First-principles data

[r²SCAN+SOC] I2Mg2SSb2Se3 in Cm, no. 8: cell volume V (20 atoms) = 554.2 Å³
[PET-OMat-S (machine-learned potential)] AgPd4Y in F-43m, no. 216: cell volume V (Z = 4) = 429.5 Å³
[GGA-PBEsol] As2Ga3Sb in P3m1, no. 156: cell volume V (6 atoms) = 147.8 Å³
[GGA-PBEsol] CuIn2PS2 in I-4m2: cell volume V = 267.6 Å³, number of atoms in the cell = 12
[r²SCAN] Hg2B2O5 in P-1: cell volume V (Z = 2) = 244.3 Å³
[DFT-LDA] antifluorite magnesium germanide: cell volume V = 248.4 Å³, number of atoms in the cell = 12, volume per atom = 20.70 Å³
[PET-OMat-S (machine-learned potential)] CaS2Sn in Cmmm, no. 65 (remark: doubtful: the cell's symmetry or starting geometry may have kept it from a lower structure): cell volume V (Z = 2) = 194.6 Å³, volume per atom = 24.32 Å³
[PET-OMAD-S (machine-learned potential)] B3O6P in C2, no. 5: cell volume V = 207.9 Å³, number of formula units Z = 2